DFT results

| Crystal | Symmetry | System | Theory | Remark | Result | measured |
|---|---|---|---|---|---|---|
| Hf5TiN6 | C2/m | - | DFT-r2SCAN | - | elastic tensor component C44 204 GPa; elastic tensor component C55 197 GPa; elastic tensor component C66 164 GPa; elastic tensor component C15 -48.2 GPa; elastic tensor component C25 42.6 GPa; elastic tensor component C35 0.7 GPa | - |
| NaFeH3 | P6_3/mmc | up-up-down-down antiferromagnetic order | DFT (LDA) | doubtful: the result may have an error that comes from the set-up or the analysis | largest single-site spin moment (m_max) 0.000 Bohr magnetons | - |
| LaAgSe2 | R-3m | - | r2SCAN+rVV10 | - | atomic volume 26 Å³/atom | - |
| ZrSnPtSe6 | P3m1 | +3% biaxial strain in the (0001) plane | r2SCAN+D3(BJ) | - | E_strain 19.40 meV atom⁻¹; average in-plane stress (tensile positive) 4.082 GPa | - |
| Ba3Fe2RhO9 | P6_3mc | - | r2SCAN+U | - | mh* (ab plane) 5.2 m_e; mh* along c 4.8 m_e | - |
| Zn2Ga4Al5 | P-1 | - | DFT-r2SCAN | - | shear modulus μ 17.8 GPa; Young's modulus E 49.2 GPa; negative ratio of transverse to axial strain 0.38; mass per unit volume 4.91 g/cm^3; B 67.9 GPa; AU 1.5 | - |
| Ba2SeS | R-3m | V_Ba center, growth conditions most conducive to defect formation | r2SCAN+rVV10 with HSE06 band edges | further charges may be stable | formation energy at the VBM for charge state +4 1.36 eV; formation energy at the VBM for charge state +3 1.45 eV; formation energy at the VBM for charge state +2 1.44 eV; formation energy at the VBM for charge state +1 2.33 eV; formation energy at the VBM for charge state 0 3.09 eV; formation energy at the VBM for charge state -1 3.41 eV | - |
| cobalt diboride | P6_3/mmc | - | HSEsol | - | minimum optical phonon frequency ω_min at the Γ point (imaginary modes negative) 267.7 cm-1 | - |
| Y4CoZn | C2/c | - | DFT-r2SCAN | - | largest spin magnetic moment in an atom-centered sphere 1.13 Bohr magnetons | - |
| Fe3(BO3)2 | Pnnm | - | r2SCAN+U | - | separation of the two highest valence bands in the VBM spin channel 0.24 eV | - |
| fluorite-type lutetium dihydride | Fm-3m | - | DFT-r2SCAN | - | elastic tensor component C11 160 GPa; elastic tensor component C12 66.3 GPa; elastic tensor component C44 86.2 GPa | - |
| La2PdGa | P4/mmm | - | PBEsol+DMFT | - | largest long-lived d-shell local moment in the paramagnetic state 0.017 Bohr magnetons; largest instantaneous d-shell magnetic moment 0.739 Bohr magnetons; quasiparticle mass enhancement 1.004 | - |
| K2CaMgP2 | P-4m2 | - | DFT-PBEsol | without LO-TO splitting | maximum zone-center phonon frequency (no LO-TO splitting) 304 cm-1 | - |
| Zr2NiGa2 | C2/m | - | DFT-r2SCAN | - | μ_Ni 0.11 Bohr magnetons | - |
| Na4GaCr3O8 | R-3m | - | r2SCAN+U | - | net magnetization 0.0 μB/atom | - |
| Ba2AgAu4Si3 | P-4m2 | - | DFT-r2SCAN | - | electronic density of states N(EF) with SO coupling 0.38 per eV per atom | - |
| Ti3HfC2N2 | Cmmm | - | DFT-PBEsol | without LO-TO splitting | maximum zone-center phonon frequency (no LO-TO splitting) 744 cm-1 | - |
| KOsF8 | P4/nmm | - | r2SCAN shifted to the HSE06 gap | - | real part of the refractive index at 589 nm with the electric field perpendicular to c 1.77; refractive index along the c axis at 589 nm 1.74 | - |
| TiSnO4 | I4_1md | Cl_O center, 8b site (0, 0.2, 0.24), under growth conditions most favorable to the defect | r2SCAN with HSE06 band edges | further charges may be stable | formation energy at the VBM for charge state 0 2.72 eV | - |
| hafnium silicate | F-43m | - | DD-RSH-CAM | - | calculated band gap 9.5 eV | HfSiO4 (amorphous): band gap = 6.0 eV |
| ZnSn2 | Fm-3m | - | DFT-r2SCAN | - | electronic density of states N(EF) with SO coupling 0.31 per eV per atom | - |
| lautarite (calcium iodate) | - | - | DFT-r2SCAN | - | average partial charge on calcium by Bader partitioning 1.68 e; average partial charge on iodine by Bader partitioning 2.68 e; average partial charge on oxygen by Bader partitioning -1.17 e | - |
| MgRuPtGa | Pmmm | - | DFT-r2SCAN | - | Ru quadrupolar coupling constant CQ (absolute value) 29.5 MHz; maximum ruthenium nuclear quadrupole resonance (NQR) frequency 8.57 MHz; electric field gradient (EFG) Vzz at gallium nuclei -5.74 ×10²¹ V/m²; EFG asymmetry parameter η at the Ga site 0.44; Ga quadrupolar coupling constant CQ (absolute value) 23.7 MHz; maximum gallium nuclear quadrupole resonance (NQR) frequency 12.2 MHz | - |
| 2D heterostructure YOBr/GeSe | - | - | r2SCAN+rVV10 with HSE06 band edges | - | conduction band offset (top layer relative to the bottom layer) 0.991 eV | - |
| CaF2(110) [Fm-3m] on CaTiO3(001) [Pnma] | - | - | r2SCAN+rVV10 | - | work of separation 1.02 J/m^2; shortest interatomic distance across the interface 2.26 angstrom; interface dipole Δ -0.66 eV | - |
| HfTi3 | P6_3/mmc | - | DFT-r2SCAN | - | lightness in the CIE L*a*b* color space 82; a* value -2; CIE 1976 b* coordinate 2; chroma in the CIE L*a*b* colour space 3 | - |
| GaPSe2S2 | P1 | 600 K | r2SCAN+rVV10 | - | lattice thermal conductivity along the a axis within a single 100 nm grain 1.6 W/mK; lattice thermal conductivity along the b axis within a single 100 nm grain 1.6 W/mK; κL ∥ c (within one 100 nm grain) 2.0 W/mK | - |
| Ga2Al2Sn | P4/mbm | - | DFT-r2SCAN | - | lightness in the CIE L*a*b* color space 97; a* value 0.00; CIE 1976 b* coordinate 1; chroma in the CIE L*a*b* colour space 1 | - |
| Zr4Ti3Al5V4 | I4mm | - | DFT-PBEsol | - | mass per unit volume 5.277 g/cm^3; average nearest-neighbour interatomic distance 2.708 angstrom; lattice constant a 5.914 angstrom; unit-cell parameter c 15.24 angstrom; average first-shell bond length around the Al site 2.893 angstrom | - |
| Mg2NiCr3S8 | R-3m | 600 K | DFT-r2SCAN | - | median free path ℓ of the phonons that carry heat 22 nm; median vg (heat carriers) 3.4 km s⁻¹; τ_median of heat-conducting phonons 5.4 ps | - |
| TiPd6Cu2 | C2/m | - | DFT-r2SCAN | - | Ti 3d PDOS at EF (states/eV/Ti atom) 0.63; Pd 4d PDOS at EF (states/eV/Pd atom) 0.28; Cu 3d PDOS at EF (states/eV/Cu atom) 0.10 | - |
| CsLiCu2Cl4 | I222 | - | r2SCAN+rVV10 shifted to the HSE06 gap | - | static refractive index n(0) 1.71; high-frequency dielectric constant 2.92; real refractive index (589 nm) 1.74; double refraction at long wavelengths 0.018; birefringence at 589 nm 0.027; Abbe number (νd) 33 | - |